DFT results

According to HSE06 + SOC, Cu2HgSnSe3S in Cm, No. 8 has a mh* in the heaviest direction of 1.1 m₀, a hole density-of-states effective mass of 0.81 m₀ and an effective density of states for holes at room temperature of 1.8e+19 per cm³.